DFT results

r2SCAN predicts that CaYbZn4 (Imm2) has a DOS at the Fermi level of 0.63 per eV per atom.